Calculated properties

Within vdW-DF2, LaCrO4 [#15] (remark: another spin order may be lower) is found to have a total spin moment per formula unit of 1.00 μB. Within DFT (r2SCAN), Fe5Al4Si [#123] (remark: doubtful: it relaxed to a cell whose proportions differ from the given one's by over 8%) is found to have a magnetic moment of 5.80 μB/formula unit. celestine (SrSO4) [#62] was studied in DFT (r2SCAN), where its net magnetic moment per formula unit equals 0.00 μB. Within MS1, Co2B [I4/mcm] is found to have a net magnetic moment per formula unit of 2.55 μB. Na5AgO4 [#12] was studied in DFT (r2SCAN), where its total spin moment per formula unit equals 0.00 μB. Within DFT (r2SCAN), ScNi2 [Fd-3m] is found to have a total spin moment per formula unit of 0.00 μB. Within PBEsol+SOC, Hf2FeAl [#123] (remark: other calculations of this phase find no net moment) is found to have a magnetic moment of 0.89 μB/formula unit. pyrochlore Nd2Sn2O7 was studied in r²SCANh (remark: 4f moments left out), where its magnetic moment per formula unit equals 0.00 μB. CrRh2Pt [P4/mmm] was studied in DFT (r2SCAN), where its magnetic moment per formula unit equals 0.00 μB. NaPd7 [#194] was studied in DFT (r2SCAN) (remark: the magnetic order is undecided), where its total magnetic moment per formula unit equals 2.01 μB. Within DFT (r2SCAN), LiCo2Ge [#225] is found to have a total spin moment per formula unit of 0.00 μB. Within DFT (r2SCAN), NaLaS4 [P4/nbm] is found to have a net magnetic moment of 0.00 μB per formula unit. Mn2Ir3Zn [#123] was studied in vdW-DF-cx (remark: not the ground state), where its net magnetic moment equals 1.36 μB per formula unit. YNi2GeP [#107] was studied in DFT (r2SCAN), where its net moment equals 0.00 μB/formula unit. Within DFT (r2SCAN), LaAcAl4 [#191] is found to have a magnetic moment per formula unit of 0.00 μB. Fe2Ni5Si [#123] was studied in DFT (r2SCAN), where its net magnetic moment equals 7.99 μB/formula unit.